Simulation summary

| Compound | Symmetry | Case | Functional | Remark | Theoretical smallest direct gap [eV] |
|---|---|---|---|---|---|
| Pb3Hg5S8 | P3m1 | - | WC | doubtful: the gap is so narrow that the bands may be crossed or inverted | 0.094 |
| orthorhombic InAlPSb | P222₁, #17 | - | LDA | - | 0.316 |
| CO2 | P42/mnm | at 2 GPa | LAK | - | 7.594 |
| monoclinic CdBH₅ | C2/c, #15 | (001) in-plane biaxial strain of -0.5% | DD-PBE0 | - | 4.356 |
| monoclinic Pb₃SSe₂ | P2₁/m, #11 | (010) facet, thickness t = 4.3 Å | HSE06 | - | 2.438 |
| H4NI | P4/nmm | - | HSE06+D3 | - | 4.798 |
| triclinic Zn₂HgSe₃ | P1, #1 | - | DD-r2SCANH | - | 1.353 |
| hexagonal GaBr₂I | P6₃/mmc, #194 | (11-20) in-plane biaxial strain of -1.5% | HSE06 | - | 2.038 |